DFT results

| compound | symmetry | method | DOS effective mass m<sub>d</sub>* of the conduction band [m₀] | effective DOS N<sub>c</sub> (T = 300 K) [per cm³] | spacing of the two lowest CBs [eV] | effective mass of holes [m₀] | DOS effective mass m*<sub>DOS</sub> (holes) [m₀] | effective density of states in the valence band at room temperature [per cm³] |
|---|---|---|---|---|---|---|---|---|
| mercury titanium oxide HgTiO<sub>3</sub> | R-3c, #167 | r²SCAN | 0.50 | 8.9e+18 | 0.44 | 2.8 | 5.0 | 2.8e+20 |